| Compound | Space group | Theory | Result |
|---|---|---|---|
| Ge | I4/mmm | PET-OMat-S (machine-learned potential) | volume of the conventional unit cell 39.09 Å³; number of atoms in the cell 2; volume per atom 19.55 Å³ |
| TiWAl10 | P312 | MACE-MPA-0 (machine-learned potential) | unit cell volume (Z = 1) 185.0 Å³ |
| ZrZn8Ge3Si4P16 | I-4 | r2SCANh | unit-cell volume (Z = 2) 1265 Å³ |
| Sm3VSb5 | P63/mcm | DFT-PBE | cell volume V 470.7 Å³; number of atoms in the cell 18 |
| MoGe2 (molybdenum digermanide) | P6222, #180 | rSCAN | conventional cell volume 135.4 Å³; number of atoms in the cell 9 |
| Zn2TeSe | C2, #5 | Stillinger-Weber (force field) | conventional cell volume 205.1 Å³; number of formula units Z 2 |
| LaB4 (lanthanum tetraboride) | P4/mbm, #127 | RPBE | unit cell volume 227.6 Å³; number of atoms in the cell 20 |
| LiCdNbO4 | Cmcm, #63 | DFT-r2SCAN | unit cell volume (28 atoms) 369.0 Å³ |
| Zn6S5Te | R3 | DFT-PBEsol | cell volume (hexagonal axes) 739.3 Å³; number of atoms in the cell 36 |
| ZrSnGe2O8 | P-1, #2 | DFT-PBE | volume of the unit cell 124.5 Å³; number of formula units Z 1 |
| Ta3NbIr2Al6 | P3m1 | DFT-r2SCAN | volume of the conventional unit cell 183.6 Å³; number of formula units Z 1 |
| ScTiPt2 | P-1, #2 | DFT-r2SCAN | unit-cell volume (24 atoms) 413.0 Å³; volume per atom 17.21 Å³ |
| Ba4Mn2O7 | Cmce, #64 | DFT-r2SCAN | conventional cell volume 842.4 Å³; number of atoms in the cell 52 |
| Cs3Nb2AsSe11 | Cc, #9 | r2SCAN+rVV10 | unit-cell volume 2123 Å³; number of formula units Z 4 |
| Ga4Al4N5P3 | Pm | DFT-PBE | unit cell volume (Z = 1) 229.9 Å³ |
| wurtzite InSb | P63mc | DFT-PBEsol | unit-cell volume 138.5 Å³; number of formula units Z 2; volume per atom 34.62 Å³ |
| Ag2SiSe2S | Cmc21 | HSE06+D3 | conventional cell volume 535.7 Å³; number of atoms in the cell 24 |
| TaAg3 | Pm-3m | DFT-r2SCAN | unit cell volume (4 atoms) 70.57 Å³ |
| CoCu2Ni2 | I4mm, #107 | PET-OMat-S (machine-learned potential) | volume of the conventional unit cell 111.6 Å³; number of atoms in the cell 10; volume per atom 11.16 Å³ |
| Tl2Ga2SeTe3 | Fmm2, #42 | DFT-PBEsol | unit cell volume (32 atoms) 913.7 Å³ |
| Nb2Co3Ag | Ama2, #40 | PET-OMat-S (machine-learned potential) | unit cell volume 340.9 Å³; number of formula units Z 4 |
| Hf2CoCuGe2 | P3m1, #156 | DFT-r2SCAN | volume of the conventional unit cell 93.90 Å³; number of formula units Z 1 |
| ordered TaAs0.5P0.5 | Imm2, #44 | PET-OMat-S (machine-learned potential) | unit cell volume 133.9 Å³; number of atoms in the cell 8; volume per atom 16.74 Å³ |
| MgSb2O6 (magnesium antimonate) | C2/m, #12 | DFT-PBEsol | volume of the conventional unit cell (Z = 2) 224.3 Å³; volume per atom 12.46 Å³ |
| Rb6NiSi2O8 | P-1 | r2SCAN+U | cell volume 319.9 Å³; number of formula units Z 1 |
| YScIn2N4 | P2/m | DFT-r2SCAN | volume of the conventional unit cell (Z = 1) 102.9 Å³ |
| Hf2Zr3TiC2N4 | Amm2 | PET-OMat-S (machine-learned potential) | unit cell volume 286.3 Å³; number of formula units Z 2; volume per atom 11.93 Å³ |
| stannite Cu2HgSiTe4 | I-42m | DFT (LDA) | unit cell volume 424.5 Å³; number of atoms in the cell 16 |
| Sr2In6Pb | P-3m1, #164 | DFT-PBEsol | volume of the conventional unit cell 257.2 Å³; number of formula units Z 1 |
| LaPdGe2Si | I4mm, #107 | MACE-MPA-0 (machine-learned potential) | unit cell volume (10 atoms) 199.6 Å³ |
| La2Sc3LuO9 | P3m1 | DFT-PBEsol | unit cell volume 192.7 Å³; number of formula units Z 1 |
| VTaC2 | P4/mmm, #123 | PET-OMat-S (machine-learned potential) | cell volume V 41.18 Å³; number of atoms in the cell 4 |